{"compound": "monoclinic KScH2As2O8", "space_group": "C2/c, no. 15", "method": "DFT-r2SCAN", "K RMS displacement per axis at 0 K [Å]": 0.070, "Sc RMS displacement per axis at 0 K [Å]": 0.042, "H RMS displacement per axis at 0 K [Å]": 0.134, "As RMS displacement per axis at 0 K [Å]": 0.039, "O RMS displacement per axis at 0 K [Å]": 0.066}
{"compound": "hexagonal Sc3PdZn3Ge2", "space_group": "P-62m, no. 189", "method": "DFT-r2SCAN", "σ_abs/V for a small spherical nanoparticle in water at λ = 400–700 nm [μm²/μm³]": 12, "σ_abs/V for a small spherical nanoparticle in water at λ = 700–1350 nm [μm²/μm³]": 5.5}
{"compound": "tetragonal UPd2Ge2", "space_group": "I4/mmm, no. 139", "method": "DFT-r2SCAN", "mean U Bader volume [Å3]": 21.9, "mean Pd Bader volume [Å3]": 18.2, "mean Ge Bader volume [Å3]": 17.1}
{"compound": "trigonal BaY6Si3B6O24F2", "space_group": "P3m1, no. 156", "system": "holes", "method": "HSE06 with spin–orbit coupling", "remark": "The holes are so heavy that they may hop rather than move in bands, which the calculation assumes", "maximum power factor divided by relaxation time at 300 K [×10¹⁰ W/(m K² s)]": 8.5}
{"compound": "monoclinic Ba2V3F10", "space_group": "C2/m, no. 12", "method": "r2SCAN+U shifted to the HSE06 gap", "direct optical absorption onset E_onset at 1 μm⁻¹ [eV]": 4.65, "theoretical excess of the optical onset over the energy gap [eV]": 0.70, "direct optical absorption onset E_onset at 10 μm⁻¹ [eV]": 5.77, "direct absorption coefficient at 589 nm [per μm]": 0.00, "ideal solar cell efficiency for a 0.5 μm thick absorber with direct absorption only [%]": 0.0}
{"compound": "monoclinic RhIrP6", "space_group": "C2/m, no. 12", "method": "DFT-r2SCAN", "interband absorption onset energy [eV]": 1.60, "αs (opaque sample) [%]": 61, "daylight transmission at 10 nm thickness [%]": 40, "hyperbolic spectral bandwidth Δ(ħω) [eV]": 0.00, "avg. Im ε_inter for λ from 800 to 2500 nm": 0.43}
{"compound": "RbAgHfTe3", "space_group": "P21/m", "method": "r2SCAN+rVV10", "theoretical energy band gap [eV]": 0.4}
{"compound": "cubic ordered GaAs0.75P0.25", "space_group": "P-43m, no. 215", "system": "Si_Ga, growth conditions most conducive to defect formation", "method": "r2SCAN with HSE06 band edges", "E_form (EF at midgap) [eV]": 0.41}
{"compound": "monoclinic MoAl3", "space_group": "C2/m, no. 12", "method": "HSE06 with spin–orbit coupling", "undoped σ/τ along the least conducting axis at 300 K [×10¹⁸ per Ω m s]": 0.13, "undoped σ/τ along the least conducting axis at 600 K [×10¹⁸ per Ω m s]": 0.79, "undoped σ/τ along the least conducting axis at 900 K [×10¹⁸ per Ω m s]": 2.0}
{"compound": "orthorhombic ordered Fe7Ga0.5Al0.5", "space_group": "Cmmm, no. 65", "method": "DFT-r2SCAN", "logarithmic volume derivative of the magnetic moment": 0.64, "bulk modulus (K) [GPa]": 163}
{"compound": "orthorhombic Hf2Nb3Ge4", "space_group": "Pnma, no. 62", "method": "DFT-r2SCAN", "C44 [GPa]": 102, "C55 [GPa]": 88.1, "C66 [GPa]": 85.8}
{"compound": "orthorhombic Ni2FeO2(BO3)", "space_group": "Pbam, no. 55", "method": "r2SCAN+U and HSE06", "strongest IR peak position [cm^-1]": 1220, "IIR of the strongest band [km/mol]": 1495, "total infrared intensity [km/mol]": 7236, "max. polar LO freq. [cm^-1]": 1338}
{"compound": "AlGaSb (25% Al)/AlGaSb (12.5% Al) heterojunction, pseudomorphic on In0.0625Al0.9375Sb(001)", "method": "HSE06 with spin–orbit coupling", "band offset CBM(Al0.125Ga0.875Sb) − CBM(Al0.25Ga0.75Sb) [eV]": -0.110, "band offset VBM(Al0.25Ga0.75Sb) − VBM(Al0.125Ga0.875Sb) [eV]": -0.066, "theoretical band gap of Al0.25Ga0.75Sb [eV]": 0.733, "theoretical band gap of Al0.125Ga0.875Sb [eV]": 0.557}
{"compound": "tetragonal CoNi9Ge2", "space_group": "P4/mmm, no. 123", "method": "DFT-r2SCAN", "distance between the nearest cobalt and nickel atoms [Å]": 2.47, "nearest-neighbour Ni–Ni distance [Å]": 2.47, "distance between the nearest nickel and germanium atoms [Å]": 2.49}
{"compound": "hexagonal Y3Mg3CuAg2", "space_group": "P-62m, no. 189", "method": "DFT-r2SCAN", "B0 [GPa]": 62}
{"compound": "rhombohedral nickel(II) telluride", "space_group": "R-3m, no. 166", "method": "r2SCAN+rVV10", "interlayer slip barrier per unit area [meV/Å²]": 10.12, "sliding barrier ΔE_slide (larger value if there are two inequivalent gaps) [meV/Å²]": 10.12}